At the HSE06 level, Zn on Ga's site in zinc-blende GaP (space group F-43m) (remark: shallow levels aren't counted) shows an only thermodynamically stable charge state of -1 e. At the HSE06 level, Al on Zn's site next to Mg on Zn's site in wurtzite ZnO (space group P63mc) (remark: shallow levels aren't counted) shows an only thermodynamically stable charge state of 1 e. At the HSE06 level, the indium-yttrium pair (In_Sn–Y_Sn) in α-tin(II) oxide (remark: shallow levels aren't counted) shows an only thermodynamically stable charge state of 0 e.